Computed values

In2GeS [I-42d] by r2SCAN+rVV10 → net magnetic moment 0.00 μB per formula unit
MnNi4B2Ge [I4/mcm] by DFT-PBE (remark: another spin order may be lower) → net magnetic moment 2.76 μB per formula unit
NiPd [C2/m] by DFT-r2SCAN → net magnetic moment 1.1 μB per formula unit
La3Hf4N3 [P2_1/c] by DFT-r2SCAN → net magnetic moment 0.00 μB per formula unit
Ba3FeBi2O9 [P-3m1] by DFT-PBEsol (remark: other calculations of this phase find no net moment) → net magnetic moment 3.44 μB per formula unit
calcium metagermanate garnet by DFT-r2SCAN → net magnetic moment 0.00 μB per formula unit
Ba6PdIn [C2/m] by r2SCAN+rVV10 → net magnetic moment 1.31 μB per formula unit
Ba3SnN [P63/mmc] by DFT-HSE06 (remark: the magnetic order is undecided) → net magnetic moment 0.92 μB per formula unit
barium ozonide [C2/m] by r2SCAN+rVV10 → net magnetic moment 0.00 μB per formula unit
Na2InHf2O2N3 [R-3m] by DFT-HSE06 → net magnetic moment 0.00 μB per formula unit
CsSrCrUO6 [F-43m] by DFT-HSE06 → net magnetic moment 0.00 μB per formula unit
CsCl-type VFe by SCAN (remark: doubtful) → net magnetic moment 0.70 μB per formula unit
Ba5Nb4S15 [P6_3/mmc] by HSEsol → net magnetic moment 0.00 μB per formula unit
AlVO3 [R3c] by DFT-HSE06 → net magnetic moment 2.0 μB per formula unit
Zn2SiTe4 [I-42m] by vdW-DF3-opt2 → net magnetic moment 0.00 μB per formula unit
NiIn31Sn16Se16 [P2] by r2SCAN+rVV10 (remark: the magnetic order is undecided) → net magnetic moment 0.00 μB per formula unit